| formula | symmetry | case | method | remark | result | observed |
|---|---|---|---|---|---|---|
| AcAmZr2O7 | Imma | - | DFT (r2SCAN) | - | total magnetic moment per atom 0.55 μB/atom | - |
| Sn2O3 | R-3 | N on O's site | hybrid DFT (HSE06) | further charges may be stable | transition level (1+/1-) above Ev 0.64 eV; transition level (1+/1-) below Ec 2.57 eV | - |
| La6Ru2Au | C2/m | - | DFT (r2SCAN) | - | L* 80; redness (a*) -1; yellowness (b*) 2; metric chroma C*ab 2 | - |
| Li2PtGa | F-43m | - | DFT (r2SCAN) | - | EPC constant λ 0.437; electronic MFP λe (T = 300 K) 10.60 nm | - |
| RbNa2Si17 | Fd-3m | - | DFT (r2SCAN) | metallic, and in good metals electrons carry most of the heat | Pugh's ratio B/G 1.46; compressional wave velocity 7.88 km s⁻¹; transverse wave speed cT 4.71 km s⁻¹; Debye sound velocity vD 5.22 km s⁻¹; ΘD 572 K; κ_min 1.3 W/(m·K) | Debye temperature = 400 K (type-II clathrate, single crystal, single-crystal X-ray diffraction) |
| Ba8RhAu2Sb | P2/m | - | DFT (r2SCAN) | - | partial DOS of Ba 5d states at EF per eV and Ba atom 0.55; partial DOS of Rh 4d states at EF per eV and Rh atom 0.089; partial DOS of Au 5d states at EF per eV and Au atom 0.012; partial DOS of Sb 5s states at EF per eV and Sb atom 0.029; partial DOS of Sb 5p states at EF per eV and Sb atom 0.35 | - |
| Al3As2Sb | I-4m2 | (110) plane strained biaxially by +0.75% | DFT (r2SCAN) | - | cell parameter a 4.137 angstrom; unit-cell parameter c 17.64 angstrom; mass per unit volume 3.877 g/cm³; mean nearest-neighbour (NN) spacing 2.516 angstrom; minimum first-shell distance around Sb 2.632 angstrom; maximum first-shell bond length around antimony 2.632 angstrom | - |
| YRhAl4Ge2 | R-3m | - | DFT (r2SCAN) | - | K0 97 GPa | - |